First-principles data

compound; space group; system; functional; average As–Te bond length [Å]; average Sb–Te bond length [Å]
As0.2Sb1.8Te3; R-3m; random alloy; r²SCAN+rVV10; 2.96; 3.08